DFT results

At the DFT (r2SCAN) level, Ba5SrIn3 (space group P63/mcm) shows an energy above hull of 39 meV/atom, a cohesive energy of 2.53 eV/atom, a states at Fermi level of 1.12 per eV per atom, an unenhanced Sommerfeld coefficient of 23.85 mJ/(mol K²) and a density of 4.86 g/cm³.

According to DFT (r2SCAN), Ru2ZnZr (space group No. 123) has an energy above hull of 81 meV/atom, a cohesive energy of 5.28 eV/atom, a states at Fermi level of 0.85 per eV per atom, an unenhanced Sommerfeld coefficient of 8.00 mJ/(mol K²) and a density of 9.78 g/cm³.

At the DFT (r2SCAN) level, Au6Ge2Sr (space group No. 123) shows an energy above hull of 37 meV/atom, a cohesive energy of 3.63 eV/atom, a states at Fermi level of 0.28 per eV per atom, an unenhanced Sommerfeld coefficient of 5.85 mJ/(mol K²), a density of 13.18 g/cm³ and a formation energy with spin-orbit coupling of -0.282 eV/atom.

According to DFT (r2SCAN), BaCa7Mg5 (space group No. 44) has an energy above hull of 44 meV/atom, a cohesive energy of 1.97 eV/atom, a states at Fermi level of 0.92 per eV per atom, an unenhanced Sommerfeld coefficient of 28.2 mJ/(mol K²) and a density of 1.91 g/cm³.

At the DFT (r2SCAN) level, FeGa4IrSc2 (space group No. 38) shows an energy above hull of 104 meV/atom, a cohesive energy of 4.49 eV/atom, a states at Fermi level of 0.51 per eV per atom, an unenhanced Sommerfeld coefficient of 9.68 mJ/(mol K²), a density of 7.82 g/cm³ and a formation energy with spin-orbit coupling of -0.582 eV/atom.

At the DFT (r2SCAN) level, Hf4MoS (space group No. 12) shows an energy above hull of 59 meV/atom, a cohesive energy of 6.24 eV/atom, a states at Fermi level of 0.52 per eV per atom, an unenhanced Sommerfeld coefficient of 7.38 mJ/(mol K²), a density of 11.66 g/cm³ and a formation energy with spin-orbit coupling of -0.567 eV/atom.

At the r2SCAN+rVV10 level, Te4TiZr (space group No. 10) shows an energy above hull of 15 meV/atom, a cohesive energy of 4.41 eV/atom, a states at Fermi level of 0.33 per eV per atom, an unenhanced Sommerfeld coefficient of 4.68 mJ/(mol K²), a density of 6.18 g/cm³ and a formation energy with spin-orbit coupling of -0.925 eV/atom.

At the DFT (r2SCAN) level, CrNi2Zn (space group P4/mmm) shows an energy above hull of 6 meV/atom, a cohesive energy of 3.69 eV/atom, a states at Fermi level of 0.68 per eV per atom, an unenhanced Sommerfeld coefficient of 6.40 mJ/(mol K²) and a density of 8.39 g/cm³.

At the DFT (r2SCAN) level, Au5Pd (space group No. 65) shows an energy above hull of 0.0 meV/atom, a cohesive energy of 3.60 eV/atom, a states at Fermi level of 0.29 per eV per atom, an unenhanced Sommerfeld coefficient of 4.08 mJ/(mol K²), a density of 17.71 g/cm³ and a formation energy with spin-orbit coupling of -0.070 eV/atom.

At the DFT (r2SCAN) level, Ca2Zn (space group No. 140) shows an energy above hull of 14 meV/atom, a cohesive energy of 2.04 eV/atom, a states at Fermi level of 0.78 per eV per atom, an unenhanced Sommerfeld coefficient of 5.49 mJ/(mol K²) and a density of 2.60 g/cm³.

According to DFT (r2SCAN), AsPt3V12 (space group No. 47) has an energy above hull of 18 meV/atom, a cohesive energy of 5.23 eV/atom, a states at Fermi level of 1.22 per eV per atom, an unenhanced Sommerfeld coefficient of 46.1 mJ/(mol K²), a density of 9.73 g/cm³ and a formation energy with spin-orbit coupling of -0.492 eV/atom.

At the DFT (r2SCAN) level, Al3Cu2FeHf2Zr (space group No. 38) shows an energy above hull of 60 meV/atom, a cohesive energy of 5.02 eV/atom, a states at Fermi level of 0.69 per eV per atom, an unenhanced Sommerfeld coefficient of 14.76 mJ/(mol K²), a density of 8.14 g/cm³ and a formation energy with spin-orbit coupling of -0.394 eV/atom.